DFT results

DFT (r2SCAN) gives Al₂As₃B (space group I4̄m2, #119) a minimum optical phonon frequency ω_min at the Γ point (imaginary modes negative) of 94.45 cm⁻¹, a mean coefficient of linear thermal expansion at T = 300 K of 5.045 ppm/°C, an overall Grueneisen parameter (T = 300 K) of 0.756, a constant-pressure heat capacity (Cp) at 300 K of 126.42 J/(mol K) and a S_298.15 of 142.14 J/(mol K).
DFT (r2SCAN) gives platinum diarsenide (PtAs₂) (space group C2/c, #15) a minimum optical phonon frequency ω_min at the Γ point (imaginary modes negative) of 73.06 cm⁻¹, a mean coefficient of linear thermal expansion at T = 300 K of 5.281 ppm/°C, an overall Grueneisen parameter (T = 300 K) of 0.680, a constant-pressure heat capacity (Cp) at 300 K of 69.72 J/(mol K) and a S_298.15 of 96.93 J/(mol K).
DFT (PBEsol) predicts that chalcopyrite magnesium silicon arsenide (MgSiAs2) has a minimum optical phonon frequency ω_min at the Γ point (imaginary modes negative) of 71.01 cm⁻¹, a mean coefficient of linear thermal expansion at T = 300 K of 2.894 ppm/°C, an overall Grueneisen parameter (T = 300 K) of 0.338, a constant-pressure heat capacity (Cp) at 300 K of 89.12 J/(mol K) and a S_298.15 of 118.96 J/(mol K).
In the lab, Te (P3121) shows a linear thermal expansion coefficient of 17 10⁻⁶/K (hexagonal, polycrystal, 295 K), a linear thermal expansion coefficient of 27.5 10⁻⁶/K (in the basal plane, 273 to 373 K), a linear thermal expansion coefficient of -1.6 10⁻⁶/K (A8, along c), a Grüneisen parameter of 1.28 (thermodynamic) and a heat capacity of 25.73 J/(mol K) (α, 298 K). PET-OMAD-S (machine-learned potential) predicts that tellurium (Te) (space group P3₁21, #152) has a minimum optical phonon frequency ω_min at the Γ point (imaginary modes negative) of 79.01 cm⁻¹, a mean coefficient of linear thermal expansion at T = 300 K of -4.067 ppm/°C, a basal-plane linear expansion coefficient α_⊥ at 300 K of 9.111 ppm/°C, an α_c at 300 K of -30.42 ppm/°C, an overall Grueneisen parameter (T = 300 K) of -0.281 and a constant-pressure heat capacity (Cp) at 300 K of 24.55 J/(mol K).